DFT results

Compound & Space group & Theory & Result \\
\hline
GeSi & P6$_3$mc & DFT (r2SCAN) & electron mass in the lightest direction 0.24 mₑ; electron mass in the heaviest direction 0.67 mₑ; density-of-states mass of the electrons 1.74 mₑ; electrons' distance to the next band at their edge 0.35 eV; electrons' least distance to the next band, among the states near their edge 0.00 eV; hole mass in the lightest direction 0.37 mₑ \\
AsTeI & P3m1 & r²SCAN+rVV10 & electron mass in the lightest direction 0.47 mₑ; electron mass in the heaviest direction 0.75 mₑ; density-of-states mass of the electrons 1.12 mₑ; electrons' distance to the next band at their edge 0.37 eV; electrons' least distance to the next band, among the states near their edge 0.31 eV; hole mass in the lightest direction 0.50 mₑ \\
Ag$_2$YBiS$_4$ & P3m1 & DFT-PBE & electron mass in the lightest direction 0.15 mₑ; electron mass in the heaviest direction 7.93 mₑ; density-of-states mass of the electrons 0.41 mₑ; electrons' distance to the next band at their edge 1.47 eV; electrons' least distance to the next band, among the states near their edge 1.33 eV; hole mass in the lightest direction 1.15 mₑ \\
NaBiBr2F2 & Pmma & PBE+D3 & electron mass in the lightest direction 0.65 mₑ; electron mass in the heaviest direction 3.53 mₑ; density-of-states mass of the electrons 1.81 mₑ; electrons' distance to the next band at their edge 1.18 eV; electrons' least distance to the next band, among the states near their edge 0.89 eV; hole mass in the lightest direction 1.64 mₑ \\
AcSI & P4/nmm & DFT (r2SCAN) & electron mass in the lightest direction 0.40 mₑ; electron mass in the heaviest direction 0.58 mₑ; density-of-states mass of the electrons 0.45 mₑ; electrons' distance to the next band at their edge 0.48 eV; electrons' least distance to the next band, among the states near their edge 0.40 eV; hole mass in the lightest direction 0.79 mₑ \\
BaMg$_4$SiSb$_2$ & R$\bar{3}$m & DFT (r2SCAN) & electron mass in the lightest direction 0.22 mₑ; electron mass in the heaviest direction 0.52 mₑ; density-of-states mass of the electrons 0.78 mₑ; electrons' distance to the next band at their edge 0.90 eV; electrons' least distance to the next band, among the states near their edge 0.67 eV; hole mass in the lightest direction 0.35 mₑ \\
Mg$_2$BiI & R$\bar{3}$m & DFT (r2SCAN) & electron mass in the lightest direction 0.28 mₑ; electron mass in the heaviest direction 0.94 mₑ; density-of-states mass of the electrons 1.40 mₑ; electrons' distance to the next band at their edge 0.43 eV; electrons' least distance to the next band, among the states near their edge 0.12 eV; hole mass in the lightest direction 0.49 mₑ \\
GeSb$_2$Te$_4$ & R3m & DFT (r2SCAN) & electron mass in the lightest direction 0.15 mₑ; electron mass in the heaviest direction 0.94 mₑ; density-of-states mass of the electrons 1.56 mₑ; electrons' distance to the next band at their edge 0.00 eV; electrons' least distance to the next band, among the states near their edge 0.00 eV; hole mass in the lightest direction 0.12 mₑ \\
NaBi(BO3)2 & R-3 & DFT (r2SCAN) & electron mass in the lightest direction 0.85 mₑ; electron mass in the heaviest direction 8.18 mₑ; density-of-states mass of the electrons 1.57 mₑ; distance from the electrons' edge to the other spin's 0.00 eV; hole mass in the lightest direction 3.38 mₑ; density-of-states mass of the holes 23.80 mₑ \\
CsBaSb & P6$_3$/mmc & DFT (r2SCAN) & electron mass in the lightest direction 0.25 mₑ; electron mass in the heaviest direction 0.38 mₑ; density-of-states mass of the electrons 0.51 mₑ; electrons' distance to the next band at their edge 0.28 eV; electrons' least distance to the next band, among the states near their edge 0.19 eV; distance from the electrons' edge to the other spin's 0.00 eV \\
MgAl$_2$Te$_4$ & R$\bar{3}$m & r²SCAN+rVV10 & electron mass in the lightest direction 0.28 mₑ; electron mass in the heaviest direction 0.58 mₑ; density-of-states mass of the electrons 1.39 mₑ; electrons' distance to the next band at their edge 0.34 eV; electrons' least distance to the next band, among the states near their edge 0.17 eV; distance from the electrons' edge to the other spin's 0.00 eV \\